DFT results

We ran HSE on the (10-1) surface of CsOH·3H2O (P21/c) (ending in H over CsH, from the bulk band edges) and found that its surface electron affinity is 0.29 eV. We ran HSE on the (101) KSn2Br5 surface (#140) (half a plane of Br termination above Br and Sn, from the bulk band edges) and found that its surface electron affinity is 3.69 eV. When the (110) surface of Ba3GaSb3 (Pnma) (ending in Ba over Sb, Ba (out of BaSb), Sb (out of BaSb), Ga, Ba, Sb, Ba, Sb, Ba, Sb and Ga, from the bulk band edges) is calculated with r2SCAN+rVV10, the surface electron affinity is 2.65 eV. We ran HSE on the (110) BaSrAuAs surface (#216) (BaSrAuAs termination above BaSrAuAs, from the bulk band edges) and found that its surface electron affinity is 2.33 eV. We ran r2SCAN+rVV10 on the (1-11) surface of C16H12NiO12 (P-1) (ending in H2O (out of H2O2) over half a plane of H, O (out of H2O2) and H2O, from the bulk band edges) and found that its surface electron affinity is 3.90 eV. When the (100) YSc2N3 surface (#59) (9.7 Å thick layer) is calculated with GGA-PBEsol, the surface electron affinity is 2.60 eV. We ran HSE on the (001) InGa2Cl7 surface (#33) (Cl termination above Cl, from the bulk band edges) and found that its surface electron affinity is 3.29 eV. When the (20-1) surface of Pd2P2O7 (C2/c) (ending in O over O, half a plane of Pd, P and O, from the bulk band edges) is calculated with HSE, the surface electron affinity is 5.29 eV. We ran r²SCAN on the (010) Ga4N2PAs surface (#8) (3.5 Å thick layer) and found that its surface electron affinity is 3.07 eV. We ran HSE on the (001) Pd3(AsO4)2 surface (#2) (O termination above PdO, from the bulk band edges) and found that its surface electron affinity is 4.12 eV. When the (010) Mg2CdZn2Se5 surface (#44) (MgSe termination above MgSe, from the bulk band edges) is calculated with HSE, the surface electron affinity is 3.79 eV. We ran HSE on a neutral sulfur vacancy defect (site 6 of 7) in a sheet of Nb2Mo3S7Se3 (30 atoms per supercell) (remark: doubtful) and found that its electron affinity is 6.07 eV. We ran r2SCAN+U on the (110) MgMnGe2O6 surface (#15) (O termination above Mn, from the bulk band edges) and found that its surface electron affinity is 4.11 eV. When the (102) CuAuAl2Te4 surface (#82) (CuAuAl2Te3 termination above Te, from the bulk band edges) is calculated with HSE, the surface electron affinity is 3.76 eV. We ran HSE on the (101) Pb(AsF6)F surface (#2) (F termination above half a plane of F, half a plane of F, AsF, F and F, from the bulk band edges) and found that its surface electron affinity is 4.36 eV. We ran GGA-PBEsol on the (11-20) CdInSbS surface (#160) (11.0 Å thick layer) and found that its surface electron affinity is 4.11 eV. We ran HSE on the (100) surface of CsSCN (Pnma) (ending in S over CsC, from the bulk band edges) and found that its surface electron affinity is 0.83 eV. When the (100) surface plane of AgSnO(AsO4) (#15) (O termination above O and AgSnOAs, from the bulk band edges) is calculated with HSE, the surface electron affinity is 4.95 eV. We ran r²SCAN on the (001) surface of SnSSe (F-43m) (10.6 Å film) and found that its surface electron affinity is 5.20 eV. When the (010) surface of NaSrBO3 (P21/c) (ending in Na over O, from the bulk band edges) is calculated with HSE, the surface electron affinity is -0.55 eV. We ran HSE on the (001) La10S19 surface (#86) (2 S termination above S, from the bulk band edges) and found that its surface electron affinity is 4.55 eV. We ran r2SCAN+U on the (100) MgNiO3 surface (#62) (2 O termination above Mg, from the bulk band edges) and found that its surface electron affinity is 6.70 eV. When the (001) YRuO4 surface (#14) (O termination above Y, from the bulk band edges) is calculated with HSE, the surface electron affinity is 4.22 eV. When the (010) CaZnO2 surface (#33) (O termination above CaZn, O, O and CaZnO, from the bulk band edges) is calculated with HSE, the surface electron affinity is 1.83 eV.